crystal & space group & functional & remark & result \\
\hline
Cr2TeO6 & P42/mnm & MACE-MPA-0 (machine-learned potential) & not the ground state & unit cell volume 195.2 Å³; number of formula units Z 2; volume per atom 10.84 Å³ \\
Ti6NiPt & Pm-3 & PET-OMat-S (machine-learned potential) & - & unit cell volume 124.5 Å³; number of atoms in the cell 8 \\
bismuth oxyselenide (Bi2O2Se) & I4/mmm & DFT (PBEsol) & - & unit cell volume 181.8 Å³; number of atoms in the cell 10 \\
GaSbSe3 & Pnma & DFT-LDA & - & unit cell volume 518.5 Å³; number of formula units Z 4 \\
Sc2Se & P-3m1 & r2SCAN meta-GGA & - & cell volume 68.04 Å³; number of atoms in the cell 3; volume per atom 22.68 Å³ \\
LaTi6O12 & Cm & r2SCAN+U & - & volume of the unit cell (76 atoms) 885.4 Å³; volume per atom 11.65 Å³ \\
Al2GeSiO7 & Cm & SevenNet-l3i5+D3(BJ) (machine-learned potential) & - & unit cell volume (22 atoms) 231.9 Å³; volume per atom 10.54 Å³ \\
Hf2C & P42/mnm & DFT-LDA & - & volume of the conventional unit cell (6 atoms) 94.00 Å³ \\
Hf2W & Fmmm & DFT (PBEsol) & - & conventional cell volume 228.7 Å³; number of atoms in the cell 12 \\
RbSm2CuS4 & Cmcm & r2SCAN meta-GGA & - & volume of the unit cell (32 atoms) 784.3 Å³ \\
AuSc2GaO5 & P-6m2 & r2SCAN meta-GGA & - & unit cell volume 110.7 Å³; number of atoms in the cell 9; volume per atom 12.30 Å³ \\
Zn4MoN4 & I-4 & r2SCAN meta-GGA & - & volume of the conventional unit cell (Z = 2) 220.7 Å³ \\
Rb2LiSbI6 & Fm-3m & DFT-LDA & - & cell volume V (Z = 4) 1503 Å³ \\
YRhPtPd & Pmmm & r2SCAN+SOC & - & cell volume 67.31 Å³; number of atoms in the cell 4 \\
In2AlAs3 & Cmc21 & PET-MAD-S 1.6 (machine-learned potential) & - & conventional cell volume 635.1 Å³; number of formula units Z 4; volume per atom 26.46 Å³ \\
BaMg2PbSb & Pmm2 & PET-OMat-S (machine-learned potential) & - & cell volume (Z = 2) 309.4 Å³ \\
Si5C3 & P-43m & Tersoff (force field) & - & conventional cell volume (8 atoms) 101.0 Å³ \\
sodium metaaluminate (NaAlO2) & I-42d & MACE-MPA-0 (machine-learned potential) & - & unit-cell volume 204.0 Å³; number of formula units Z 4 \\
PtPdAgAl & P4mm & DFT (PBEsol) & - & volume of the unit cell (Z = 1) 59.32 Å³ \\
LiInSe2 & R-3m & DFT (PBEsol) & - & unit cell volume (hexagonal axes) 252.6 Å³; number of formula units Z 3 \\
Mo3Ru & Pm-3n & HSEsol+SOC & - & conventional cell volume 117.7 Å³; number of atoms in the cell 8 \\
Mo5N6 & P63/mcm & DFT-LDA & - & unit cell volume (22 atoms) 221.5 Å³ \\
TlVO2F2 & P21 & PBE+U & - & conventional cell volume 204.5 Å³; number of formula units Z 2 \\
ordered AlTe0.25Se0.5S0.25 & R3m & DFT-LDA & - & volume of the unit cell (hexagonal axes) 594.0 Å³; number of atoms in the cell 24; volume per atom 24.75 Å³ \\
MgSnZn4O6 & Cm & SevenNet-l3i5 (machine-learned potential) & - & conventional cell volume 320.5 Å³; number of formula units Z 2 \\
zinc-blende GaAs & F-43m & PET-OMAD-S (machine-learned potential) & - & cell volume V (8 atoms) 181.7 Å³ \\
ordered Zr0.5Ti0.5GeSi & C2 & PET-OMAD-S (machine-learned potential) & - & conventional cell volume 190.3 Å³; number of atoms in the cell 12 \\
LiReO4 & P63mc & r2SCAN+U & - & unit-cell volume 300.2 Å³; number of formula units Z 2 \\
In3GaAs3P & Cm & DFT (PBEsol) & - & cell volume V 416.8 Å³; number of formula units Z 2 \\
K2AgCr2O8·2H2O & P-1 & r2SCAN meta-GGA & - & unit cell volume (19 atoms) 244.2 Å³ \\
NiVO4 & C2/m & r2SCAN+U & - & unit cell volume 266.6 Å³; number of atoms in the cell 24 \\
LaY2B6 & R-3m & PET-OMat-S (machine-learned potential) & - & volume of the conventional unit cell (hexagonal axes) 345.2 Å³; number of atoms in the cell 27 \\